Calculated properties

When Cd2Be2S3Se (R3m) is calculated with r2SCAN (remark: doubtful: two programs disagree under PBEsol), the double refraction (ne − no) is 0.088.